Computed values

Within r2SCANh, Pb5(PO4)2(P2O7) (space group R-3m, #166) is found to have a mean atomic volume of 14.2 Å³/atom.
tetragonal perovskite TiSnO3 (space group P4mm, #99) was studied in r2SCAN+U, where its magnetic moment equals 0.00 μ_B/atom.
Within r2SCAN+rVV10, C4H10Sb (space group P-1, #2) is found to have an effective mass of electrons of 0.22 m0.
LiUO2(BO3) (space group P21/c, #14) was studied in r²SCAN, where its average net Bader charge per Li atom equals 0.91 e, its average net Bader charge per U atom equals 3.10 e, its average net Bader charge per B atom equals 2.42 e and its average net Bader charge per O atom equals -1.29 e.